Calculated properties

Task: estimate the r²SCAN result for Cr₂FeZnN in P4/mmm.
Answer: V/N 11.8 Å3/atom